DFT results

With PBEsol, we obtain for InBNP in P3m1 an arithmetic mean of the Voigt and Reuss shear moduli of 76.49 GPa, a Hill Young's modulus EH of 193.3 GPa, a second-order elastic constant C11 of 250.5 GPa, a second-order elastic constant C12 of 71.46 GPa, a second-order elastic constant C13 of 55.71 GPa and a second-order elastic constant C33 of 371.0 GPa.
Calculations on BaZrWN4 in I-4 with r2SCAN yield a density of 5.46 g/cc, an E_compound − E_competing phases of 78 meV/atom and a cohesive energy of the solid of 6.10 eV per atom.
With PET-OMAD-S+D3(BJ) (machine-learned potential), we obtain for a 2D sheet of tungsten sulfide selenide (WSeS) in C2/m, #12 (3 monolayers) an energy of cleavage of 0.93 J m⁻².
With AMSET (r²SCAN's bands fitted to HSE06's, with spin-orbit coupling), we obtain for CaHgO2 in R-3m, #166 (temperature: 300, bands: hse06, carriers: holes, doping: 19) a thermoelectric power from AMSET for 10¹⁹ holes/cm³ at 300 K of 323 μV K⁻¹.
With PBE, we obtain for Cd2TiSnO6 in R3, #146 an effective mass of electrons of 0.32 m_0.
Experiment gives NpB2 (P6/mmm) a saturation moment per atom of 0.1 μB (AlB2 type, approximate, magnetization). Calculations on neptunium diboride (NpB2) in P6/mmm, #191 with PBE yield a magnetization M of 0.00 μB per atom.
Calculations on Hg(SCN)Cl in Pnma, #62 with r²SCAN+rVV10 yield a calculated smallest direct gap of 2.71 eV.
With r2SCAN, we obtain for Y3ScO6 in R3, #146 a magnetization M of 0.00 μB per atom.
Calculations on Na2TiTeO6 in R3, #146 with r2SCAN yield an E_form of -2.13 eV per atom.
Calculations on K2PtH4 in P4_2/mnm, #136 with r2SCAN yield a magnetization M of 0.00 μB per atom.
With PBE+D3(BJ), we obtain for ordered Ge0.5Si0.5C in P-6m2, #187 (+1.5% [11-20]/[0001] shear strain) an arithmetic mean of the Voigt and Reuss shear moduli of 53.93 GPa, a Hill Young's modulus EH of 134.1 GPa, an E(ε) − E(0) of 0.090 meV/atom, a shear stress σs of 0.133 GPa and a νH of 0.244.
Calculations on LaCoGa2Ge in I4mm with r2SCAN yield an E_form of -0.54 eV per atom.
Calculations on Li7Ag2Bi3 in Imm2, #44 with r2SCAN yield a V/N of 19.3 A^3/atom.
With r²SCAN+rVV10, we obtain for CaHSeI in P6_3mc, #186 a V/N of 29.1 A^3/atom.
Calculations on VWMn2 in Fm-3m, #225 with PBE yield a density of 11.27 g/cc, an E_compound − E_competing phases of 83 meV/atom, a cohesive energy of the solid of 5.48 eV per atom and a density of states at the Fermi energy of 0.94 per eV per atom.
With PBEsol, we obtain for PbHgSe2 in R-3m, #166 an E_form of -0.31 eV per atom.